First-principles data

Task: estimate the r2SCAN+rVV10 with HSE06 band edges result for O vacancy in Sr4SbAsO [I4mm] (remark: further charges may be stable).
Answer: emission width at 300 K (hole capture at charge 0) 0.31 eV

Task: estimate the mBEEF result for orthorhombic Cr4RuIr4 [#44] (remark: doubtful: the average over energy may be far from the value at the Fermi level itself, and can even change the other way).
Answer: density of states within about 0.2 eV of the Fermi level 1.065 states/eV per atom